| Crystal | Space group | Theory | Cell volume V [Å³] | Number of atoms in the cell |
|---|---|---|---|---|
| monoclinic Ag2MnSe3S | #4 | r²SCAN+rVV10 | 304.2 | 14 |